Calculated properties

## rock-salt hafnium(III) nitride
DFT (LDA) results
unit-cell volume (Z = 4): 89.11 Å³

## tetragonal LaLuCu$_2$O$_2$Te$_2$ [P4mm]
DFT (r2SCAN) results
unit-cell volume: 153.9 Å³
number of formula units Z: 1